Calculated properties

With GFN1-xTB (tight binding), we obtain for InN [F-43m] a Voigt–Reuss–Hill shear modulus of 30.83 GPa, a modulus of elasticity (Hill average) of 81.65 GPa, an elastic tensor component C11 of 110.4 GPa, an elastic tensor component C12 of 60.94 GPa, an elastic tensor component C44 of 35.71 GPa and a Poisson's ratio (Voigt–Reuss–Hill average) of 0.324.